ordered AlP0.6As0.4 [R3m, No. 160] (+2.4% equibiaxial strain in (0001), other strain components zero) was studied in r2SCAN-L, where its energy difference ΔE with respect to the unstrained lattice equals 14.85 meV/atom and its direction-averaged in-plane stress σip (positive for tension) equals 4.516 GPa.
Within MACE-MPA-0 (machine-learned potential), PtCoGeSi [Pmn21] is found to have a lowest Γ-point phonon frequency excluding acoustic modes (imaginary reported as negative) of 65.65 1/cm.
Within r2SCAN+rVV10 with HSE06 band edges, Sc_i in BaSc2Te4 [Pnma, No. 62] (remark: further charges may be stable) is found to have a zero-phonon line energy E_ZPL for capture of an electron by the defect with charge +3 of 0.72 eV, a relaxation energy for electron capture in charge state +3 of 0.23 eV, a mean energy of the phonons coupled to electron capture by a center of charge +3 of 25 meV, a lower limit on the Huang–Rhys factor for electron capture by a center of charge +3 of 9.1, a classical electron capture barrier for charge state +3 of 0.27 eV and an emission peak energy for radiative electron capture in charge state +3 of 0.50 eV.
Within r²SCAN, MgTi [Cmme] is found to have a Fermi-level DOS projected onto Ti 3d orbitals (per eV per Ti atom) of 0.77.
La6NiRu2Cl3 [C2/m, No. 12] was studied in r2SCAN+rVV10, where its CIE L* equals 69, its CIE a* equals 1, its color parameter b* equals -1 and its colour coordinate C* (CIELAB) equals 1.
N_O in ordered CuIn0.5Ga0.5O2 [P-3m1, No. 164] (Wyckoff position 2d (1/3, 2/3, 0.42)) was studied in r2SCAN with HSE06 band edges (remark: further charges may be stable), where its charge-state transition level (0/-) referenced to the VBM equals 0.62 eV and its charge-state transition level (0/-) under the CBM equals 1.24 eV.
Within r²SCAN, Sc3Mg2Ag4 [P-3m1, No. 164] is found to have an optical dielectric constant (real part, 633 nm) of -5.3 and an imaginary part of the relative permittivity at 633 nm of 12.
GdScSi [I4/mmm, No. 139] was studied in r²SCAN, where its magnetization M equals 2.69 μB per atom.
Within r2SCAN+rVV10, C20H28N6O6 [P-1, No. 2] is found to have a Pugh's ductility index (B/G) of 2.03, a longitudinal sound velocity of 4.03 km s⁻¹, a transverse sound velocity of 2.20 km s⁻¹, an average speed of sound of 2.45 km s⁻¹, a Debye temperature TD of 359 K and a minimum lattice thermal conductivity κ_min of 1.1 W/(m·K).
Within r2SCAN+rVV10, the random-alloy phase of HfO0.256S1.744 [P-3m1, No. 164] is found to have a mean Hf–S NN distance of 2.54 Å and a mean Hf–O NN distance of 2.10 Å.
Within r2SCAN+rVV10, Zr2SeS3 [C2/m] is found to have a constant-volume specific heat capacity at 298 K of 0.383 J/(g K).
Within r2SCAN+rVV10, BaCeCu2Cl8 [P-3, No. 147] is found to have a closest Cu–Cl contact distance of 2.22 Å, a closest Ce–Cl contact distance of 2.65 Å and a closest Ba–Cl contact distance of 3.54 Å.
ordered Mg0.5Cd0.5S [Pmmn, No. 59] was studied in GGA-PBEsol, where its static εr equals 22.2.
CrCo20Sn2B6 [Fm-3m, No. 225] was studied in r²SCAN, where its maximum local magnetic moment equals 3.02 Bohr magnetons, its saturation magnetization equals 0.77 T, its absolute spin polarisation at the Fermi level equals 48 % and its energetic preference for ferromagnetism over the lowest-lying alternative ordering equals -9.9 meV per magnetic atom.
SnS [P3m1, No. 156] was studied in r2SCAN+rVV10 shifted to the HSE06 gap, where its ordinary-ray index of refraction at a wavelength of 589 nm equals 3.37 and its nc(589 nm) equals 3.43. In experiments on SnS (orthorhombic), the refractive index is 3.6 (single crystal, infrared, extrapolated to zero wavelength, excluding lattice and free-carrier parts, infrared reflection).
VNi6Pt2 [C2/m, No. 12] was studied in r²SCAN, where its volume scaling exponent of the magnetic moment equals 2.26 and its bulk modulus B equals 226 GPa.